DFT results

compound, space group, theory, remark, NaScAg₂Cl₆–NaScCu₂Cl₆ mixing energy (R3 endmembers as reference) [meV/atom]
AgCuScNaCl₆, R3, PBEsol, doubtful: the cell and its end members may not have kept one structure, 5.631